First-principles data

Zr25Pd3Ge12 in Ama2 by r²SCAN -> unit cell volume (Z = 4) 3182 Å³
CuHfSi2 in P4/nmm, #129 by GGA-PBE -> cell volume 122.6 Å³, number of formula units Z 2
AlNNiO in P4/nmm, #129 by PET-OMAD-S (machine-learned potential) -> volume of the conventional unit cell 82.81 Å³, number of formula units Z 2
Mg4CuSi in I422 by r2SCAN+D4 -> unit cell volume 218.6 Å³, number of formula units Z 2
Ca2O4Sn in Pbam, #55 by HSE06 -> cell volume V 182.1 Å³, number of atoms in the cell 14, volume per atom 13.01 Å³
AgS2 in Pa-3 by vdW-DF-cx -> volume of the conventional unit cell (12 atoms) 233.4 Å³
Ge2Te5 in C2/m by GGA-PBEsol -> unit-cell volume 415.1 Å³, number of formula units Z 2, volume per atom 29.65 Å³
AsMgSbSn in R3m, #160 by r2SCAN+D3(BJ) -> unit cell volume (hexagonal axes) 364.2 Å³, number of atoms in the cell 12
CuRuScTe in F-43m, #216 by r2SCAN+rVV10 -> unit cell volume 261.8 Å³, number of atoms in the cell 16
O3RuV in R-3, #148 by GGA-PBEsol -> cell volume (hexagonal axes, Z = 6) 297.0 Å³
cubic AgCl6Cs2In by vdW-DF3-opt2 -> conventional cell volume 1136 Å³, number of atoms in the cell 40, volume per atom 28.39 Å³
TiFe2Pd9 in P4/mmm by r²SCAN -> unit-cell volume 174.5 Å³, number of atoms in the cell 12, volume per atom 14.54 Å³